monoclinic FeBi2HfO6 (P21/c); HSE06; unit cell volume (20 atoms): 263.0 Å³; volume per atom: 13.15 Å³
Ga3AlPBiAs2 (Pm); BEEF-vdW; unit cell volume (8 atoms): 203.3 Å³
orthorhombic FePtMn2Ni4 (Amm2); PET-OMat-S (machine-learned potential); unit cell volume (Z = 2): 194.3 Å³; volume per atom: 12.14 Å³
ScAg3GaBi3 (P4mm); r2SCAN+rVV10; unit cell volume (Z = 10): 1855 Å³
tetragonal LaAgN (P4/nmm); HISS; unit cell volume: 112.7 Å³; number of atoms in the cell: 6
trigonal Hf2VSnSe8 (P-3m1); PBE+D3(BJ); unit cell volume: 279.4 Å³; number of formula units Z: 1
LaY2Rh3 (P-3m1); r²SCAN; unit cell volume (6 atoms): 125.8 Å³
RbY2H6 (I4/mmm); PBE; unit cell volume (Z = 2): 261.0 Å³; volume per atom: 14.50 Å³